DFT results

[r2SCAN+rVV10] Pt2Te (space group Cmcm): Pt 5d partial density of states at the Fermi level per eV per Pt atom = 0.61, Te 5s partial density of states at the Fermi level per eV per Te atom = 0.018, Te 5p partial density of states at the Fermi level per eV per Te atom = 0.55
[DFT (r2SCAN)] Ca2RuB10 (space group Pbam): Ca 3d partial density of states at the Fermi level per eV per Ca atom = 0.11, Ru 4d partial density of states at the Fermi level per eV per Ru atom = 0.64, B 2p partial density of states at the Fermi level per eV per B atom = 0.18
[DFT (r2SCAN)] MgHfZr (space group I4mm): Hf 5d partial density of states at the Fermi level per eV per Hf atom = 0.59, Zr 4d partial density of states at the Fermi level per eV per Zr atom = 0.62
[DFT (r2SCAN)] NiRu3Al4 (space group Pmmm): Ni 3d partial density of states at the Fermi level per eV per Ni atom = 0.30, Ru 4d partial density of states at the Fermi level per eV per Ru atom = 0.95, Al 3p partial density of states at the Fermi level per eV per Al atom = 0.13
[DFT (r2SCAN)] Pd5Ge3 (space group C2/c): Pd 4d partial density of states at the Fermi level per eV per Pd atom = 0.23, Ge 4s partial density of states at the Fermi level per eV per Ge atom = 0.058, Ge 4p partial density of states at the Fermi level per eV per Ge atom = 0.36
[DFT (r2SCAN)] Sc5IrAg4 (space group P4/mmm): Sc 3d partial density of states at the Fermi level per eV per Sc atom = 0.84, Ir 5d partial density of states at the Fermi level per eV per Ir atom = 0.62, Ag 4d partial density of states at the Fermi level per eV per Ag atom = 0.071
[DFT (r2SCAN)] MgInGa (space group Amm2): In 5s partial density of states at the Fermi level per eV per In atom = 0.11, In 5p partial density of states at the Fermi level per eV per In atom = 0.34, Ga 4s partial density of states at the Fermi level per eV per Ga atom = 0.13, Ga 4p partial density of states at the Fermi level per eV per Ga atom = 0.36
[DFT (r2SCAN)] Ca3Ni3Zn8 (space group Immm): Ca 3d partial density of states at the Fermi level per eV per Ca atom = 0.50, Ni 3d partial density of states at the Fermi level per eV per Ni atom = 0.53, Zn 3d partial density of states at the Fermi level per eV per Zn atom = 0.008
[DFT (r2SCAN)] MoPdPt4 (space group C2/m): Mo 4d partial density of states at the Fermi level per eV per Mo atom = 1.64, Pd 4d partial density of states at the Fermi level per eV per Pd atom = 0.93, Pt 5d partial density of states at the Fermi level per eV per Pt atom = 0.75
[DFT (r2SCAN)] CaYB12 (space group P4/mmm): Ca 3d partial density of states at the Fermi level per eV per Ca atom = 0.090, Y 4d partial density of states at the Fermi level per eV per Y atom = 0.39, B 2p partial density of states at the Fermi level per eV per B atom = 0.039
[DFT (r2SCAN)] Zr4ZnGaN2 (space group P-6m2): Zr 4d partial density of states at the Fermi level per eV per Zr atom = 0.57, Zn 3d partial density of states at the Fermi level per eV per Zn atom = 0.017, Ga 4s partial density of states at the Fermi level per eV per Ga atom = 0.017, Ga 4p partial density of states at the Fermi level per eV per Ga atom = 0.11, N 2p partial density of states at the Fermi level per eV per N atom = 0.038
[DFT (r2SCAN)] LaSc2Zr (space group Pmmm): La 5d partial density of states at the Fermi level per eV per La atom = 0.84, La 4f partial density of states at the Fermi level per eV per La atom = 0.099, Sc 3d partial density of states at the Fermi level per eV per Sc atom = 0.81, Zr 4d partial density of states at the Fermi level per eV per Zr atom = 1.14
[DFT (r2SCAN)] CaYNi4Sn2 (space group P-6m2): Ca 3d partial density of states at the Fermi level per eV per Ca atom = 0.25, Y 4d partial density of states at the Fermi level per eV per Y atom = 0.51, Ni 3d partial density of states at the Fermi level per eV per Ni atom = 0.56, Sn 5s partial density of states at the Fermi level per eV per Sn atom = 0.022, Sn 5p partial density of states at the Fermi level per eV per Sn atom = 0.58
[DFT (r2SCAN)] TiSbS2 (space group R-3m): Ti 3d partial density of states at the Fermi level per eV per Ti atom = 1.15, Sb 5s partial density of states at the Fermi level per eV per Sb atom = 0.045, Sb 5p partial density of states at the Fermi level per eV per Sb atom = 0.43, S 3p partial density of states at the Fermi level per eV per S atom = 0.11
[r2SCAN+rVV10] MnTaTe4 (space group C2/m): Mn 3d partial density of states at the Fermi level per eV per Mn atom = 0.23, Ta 5d partial density of states at the Fermi level per eV per Ta atom = 0.63, Te 5s partial density of states at the Fermi level per eV per Te atom = 0.009, Te 5p partial density of states at the Fermi level per eV per Te atom = 0.31
[DFT (r2SCAN)] aluminum diboride (AlB2) (space group P6/mmm): Al 3p partial density of states at the Fermi level per eV per Al atom = 0.067, B 2p partial density of states at the Fermi level per eV per B atom = 0.074